First-principles data

formula & symmetry & method & nearest neighbours (P–O) [Å] & nearest neighbours (Nb–O) [Å] & nearest neighbours (Ba–O) [Å] \\
\hline
BaNb2O3(PO4)2 & R-3c & r2SCAN meta-GGA & 1.51 & 1.90 & 2.98 \\